Calculated properties

## YMnCuGe$_{2}$ (space group I$\bar{4}$m2, no. 119)
r2SCAN + SOC results
orbital contribution to the Cu magnetic moment with spins oriented along the c axis: 0.005 Bohr magnetons
m$_{orb}$(Cu) for M ∥ a: 0.003 Bohr magnetons

## C7H13Cl2N (space group P212121), at 1 GPa
PBEsol+D3 results
computed minimum direct energy gap: 5.043 eV

## Hf$_{2}$VCN$_{2}$ (space group P3m1, no. 156), substitutional zirconium on the hafnium site (next to 6 N), sublattice concentration 1/8
r2SCAN+SOC results
remark: doubtful: the cells may differ in a second way, such as a distortion that only some of them made, so their differences needn't come from the stated change
energy of substitution: 0.0 eV

## antiperovskite Co$_{3}$ZnC
DFT (r2SCAN) results
density: 8.19 g/cm^3
decomposition energy ΔE$_{d}$ (compound minus competing phases): 131 meV atom⁻¹
cohesive energy (E$_{coh}$): 4.55 eV/atom

## 3R-copper aluminum oxide
DFT (r2SCAN) results
density: 5.14 g/cm^3
decomposition energy ΔE$_{d}$ (compound minus competing phases): -27 meV atom⁻¹
cohesive energy (E$_{coh}$): 5.58 eV/atom
lab value: density 5.06 g/cm³ (delafossite)

## PdAu$_{2}$ (space group Immm, no. 71)
MS2 results
bulk modulus K: 188 GPa

## ZrSn$_{2}$S$_{3}$Se$_{3}$ (space group P3m1, no. 156), [11$\bar{2}$0] axis strained uniaxially by +0.75%
r2SCAN+D3(BJ) results
strain energy per atom: 0.485 meV atom⁻¹
uniaxial normal stress (compression negative): 0.843 GPa

## Cd$_{4}$Te$_{3}$Se (space group Pmm2, no. 25)
r2SCAN and r2SCAN+rVV10 results
remark: signs depend on the cell's orientation
ionic Pockels coefficient r42: 0.68 pm/V
ionic Pockels coefficient r23: 0.54 pm/V
ionic Pockels coefficient r51: -0.66 pm/V
ionic Pockels coefficient r13: -0.65 pm/V
ionic Pockels coefficient r33: -0.04 pm/V

## RuPdP (space group P4/nmm, no. 129)
r2SCAN+rVV10 results
DOS near E$_{F}$ (about ±0.2 eV): 0.655 states/eV per atom

## ScMoAl (space group Amm2, no. 38)
DFT (r2SCAN) results
shear modulus G: 59.6 GPa
elastic modulus: 154 GPa
Poisson's ratio: 0.30
density: 5.17 g/cm^3
incompressibility K: 125 GPa
A$_{U}$: 0.21

## CsLaRu4As4 (space group P4/mmm)
DFT (PBEsol) results
magnetization M: 0.0 μ_B/atom

## Ba$_{3}$ZrS$_{5}$ (space group P4/mmm, no. 123), (110) slab
r2SCAN+rVV10 results
specific surface energy: 0.5 J/m²